First-principles data

Formula & Symmetry & Case & Functional & Surface electron affinity [eV] \\
\hline
skutterudite Rh2Ge3Se3 & - & (11-20)-oriented surface, top layer Ge2Se2, then Rh4Ge2Se2, from the bulk band edges & HSE06 & 3.88 \\
kesterite Ag2ZnGeS4 & - & (112)-oriented surface, top layer S, then 2 S, from the bulk band edges & HSE06 & 4.76 \\
Rb2C2O4 & Pbam & (010) surface, ending in RbO over C, from the bulk band edges & HSE06 & 1.34 \\
SrSnS2 & Pmn21 & (110) surface, 11.7 Å film & WC & 2.34 \\
La3BO3N2 & Pnma, orthorhombic & (001)-oriented surface, top layer La, then O, from the bulk band edges & HSE06 & 1.20 \\
La2NiZnO6 & R-3, rhombohedral & (11-20)-oriented surface, 5.5-Å-thick slab & HSE06 & 5.63 \\
Ba2PdO3 & Immm, orthorhombic & (110)-oriented surface, top layer O, then Ba2PdO2, from the bulk band edges & r2SCAN & 4.15 \\
Ca2MgO3 & P-3m1, trigonal & (10-11)-oriented surface, top layer a half-occupied layer of O, then Ca, O and Mg, from the bulk band edges & r2SCAN & 0.29 \\
CaIr2P2 & P3221 & (10-11) surface, ending in Ir over P, from the bulk band edges & r2SCAN & 4.13 \\
SrCaMn2O6 & Pmc21 & (010) surface, ending in 2 O over O, from the bulk band edges & r2SCAN+U & 4.95 \\
BaCaGa4O8 & Imm2, orthorhombic & (010)-oriented surface, top layer Ga2O3, then Ga2O3, from the bulk band edges & HSE06 & 2.83 \\
stannite-type Cu2CdSnTe4 & - & (110)-oriented surface, top layer Cu2Te2, then CdSnTe2, from the bulk band edges & r2SCAN+rVV10 & 5.03 \\
Sb2SeS2 & Pnma, orthorhombic & (100)-oriented surface, top layer S, then SbS, from the bulk band edges & r2SCAN+rVV10 & 4.50 \\
Ag2Cr2GeS6 & C2/m, monoclinic & (001)-oriented surface, top layer a half-occupied layer of Ag, then 3 S, from the bulk band edges & r2SCAN & 2.86 \\
6H-perovskite Ba3CaRu2O9 & - & (10-10)-oriented surface, top layer a half-occupied layer of Ba2Ca2, then O, from the bulk band edges & r2SCAN & 1.66 \\
gamma-trigermanium tetranitride & Fd-3m, cubic & (110)-oriented surface, top layer a half-occupied layer of N, then a half-occupied layer of Ge, a half-occupied layer of N and Ge2N2, from the bulk band edges & HSE06 & 4.45 \\